{"formula": "SrMgAsF", "sg": "P4/nmm", "xc": "DFT (r2SCAN)", "cell volume V [Å³]": 166.2, "number of atoms in the cell": 8}
{"formula": "Cu2CsSe2", "sg": "I4/mmm", "xc": "DFT-PBE", "unit-cell volume [Å³]": 247.3, "number of formula units Z": 2, "volume per atom [Å³]": 24.73}
{"formula": "NiPt2Hf", "sg": "I4/mmm", "xc": "TPSS", "volume of the unit cell [Å³]": 121.0, "number of atoms in the cell": 8}
{"formula": "Ti2SrBaO6", "sg": "R3m", "xc": "PET-MAD-S 1.6 (machine-learned potential)", "unit-cell volume (hexagonal axes, 30 atoms) [Å³]": 375.0}